First-principles data

crystal, symmetry, method, permittivity at 633 nm (ε1), permittivity at 633 nm (ε2)
MgAu6Sn, P4/mmm, r²SCAN, -18, 15
tetragonal Pd₄Te, No. 114, r²SCAN, -0.72, 17
orthorhombic Hf₃NPt₂Ti, No. 71, r²SCAN, 2.0, 20
monoclinic Al₂Au₆Sn, No. 12, r²SCAN, -18, 17